crystal & space group & method & remark & total magnetic moment per formula unit [μB] \\
\hline
ZnBi2O4 & P4_2/mbc & r2SCAN meta-GGA & - & 0.00 \\
Mg2TiPd3 & P4/mmm & r2SCAN meta-GGA & - & 0.00 \\
1T-MnSe2 & - & MS-PBEl & - & 3.02 \\
Rh5V2Ge & Pbam & r2SCAN meta-GGA & - & 0.00 \\
GaMgF3 & Pm-3m & r2SCAN meta-GGA & - & 0.00 \\
Zn2HgSe3 & Fdd2 & r2SCANh & - & 0.00 \\
Cu9Ge & R-3 & r2SCAN meta-GGA & - & 0.00 \\
TiMoNi6 & P-6m2 & DFT (PBEsol) & - & 0.00 \\
Ge5As2Te8 & P-3m1 & r2SCAN+D4 & - & 0.00 \\
Hg2AgZr5 & P-4m2 & r2SCAN meta-GGA & - & 2.90 \\
Mn3Hg2O8 & C2/m & r2SCAN+U & - & 0.00 \\
CuPd72Si23 & P1 & r2SCAN meta-GGA & - & 0.00 \\
D019 Co3Pt & P63/mmc & r2SCAN meta-GGA & - & 6.03 \\
VPaLiS4 & Imma & r2SCAN meta-GGA & - & 0.00 \\
MnCo3B4O12 & R-3 & PBE+U & another spin order may be lower & 10.0 \\
InRhSc4 & F-43m & r2SCAN meta-GGA & - & 0.42 \\